DFT results

[DFT (PBEsol)] ScPd6Sb in #123: average DOS within approximately ±0.4 eV of the Fermi level = 0.417 states/eV per atom
[DFT (r2SCAN)] TiRu5Al4 in #123, V_Al^{0} (site 2 of 2), 40 atoms/cell: average DOS within approximately ±0.4 eV of the Fermi level = 0.731 states/eV per atom
[rev-vdW-DF2] delta′-Ti2N in #141, Bi_Ti, 1-in-20 replacement: average DOS within approximately ±0.4 eV of the Fermi level = 0.610 states/eV per atom
[DFT (r2SCAN)] Bi2Pd in #205, Bi_Pd^{0}, 24 atoms/cell: average DOS within approximately ±0.4 eV of the Fermi level = 0.465 states/eV per atom